Simulation summary

compound & symmetry & functional & energy of mixing from Cd2SnSe4 and Cd2SnS4 in the I-42m structure [meV/atom] \\
\hline
Cd4Sn2SeS7 & Pm & hybrid DFT (HSE06) & 1.379 \\